First-principles data

Dy6FeSb2 [P-62m] by r2SCAN+rVV10 → local magnetic moment on Fe excluding 4f moments -2.62 Bohr magnetons